We ran r2SCAN on a (100)-oriented surface of TiTa (space group Cmmm) (9.3 Å thin film) (remark: doubtful: the cells may differ in a second way, such as a distortion that only some of them made, so their differences needn't come from the stated change) and found that its film thickness t from the outermost nuclear positions is 7.137 angstrom.